cubic YRhPdIn (F-43m, No. 216)
functional: PET-OMat-S (machine-learned potential)
volume of the conventional unit cell (16 atoms): 304.5 Å³

cubic AgAl5S8 (F-43m, No. 216)
functional: PET-OMat-S+D3(BJ) (machine-learned potential)
volume of the conventional unit cell: 1018 Å³
number of atoms in the cell: 56

tetragonal RbKHgTe (I-4m2, No. 119)
functional: PET-OMAD-S+D3(BJ) (machine-learned potential)
volume of the conventional unit cell: 265.3 Å³
number of atoms in the cell: 8
volume per atom: 33.17 Å³

orthorhombic LuVGe4 (F222, No. 22)
functional: DFT-PBEsol
volume of the conventional unit cell (Z = 4): 399.6 Å³
volume per atom: 16.65 Å³